Sn3La5 (P63/mcm) by r2SCAN meta-GGA → unit-cell volume (Z = 2) 554.7 Å³, volume per atom 34.67 Å³
Ti10SiGe (C2/m) by DFT (PBEsol) → unit cell volume 378.1 Å³, number of formula units Z 2
BiSb3Te6 (Pm) by PBE+D3(BJ) → cell volume (Z = 1) 318.7 Å³
AgTh2 (I4/mcm) by r2SCAN meta-GGA → conventional cell volume 336.5 Å³, number of atoms in the cell 12